Computed values

Task: estimate the PBE result for Dy3Co2Ge3 (Cmcm, orthorhombic).
Answer: unit-cell volume 609.9 Å³ and number of atoms in the cell 32